Calculated properties

Task: estimate the rVV10 result for NbO2 (R3m).
Answer: cell volume (hexagonal axes, 9 atoms) 113.4 Å³ and volume per atom 12.60 Å³

Task: estimate the r²SCAN+rVV10 result for K2Sr14Ge3Te9 (P1).
Answer: volume of the conventional unit cell (28 atoms) 963.8 Å³

Task: estimate the OFR2 result for Ru3RhAl4 (Pmmm).
Answer: unit cell volume (8 atoms) 105.3 Å³

Q: What does AM05 give for Bi2SeSI2 (Pmc21) (remark: doubtful: it relaxed to a cell whose proportions differ from the given one's by over 8%)?
A: The unit cell volume is 422.6 Å³ and the number of atoms in the cell is 12.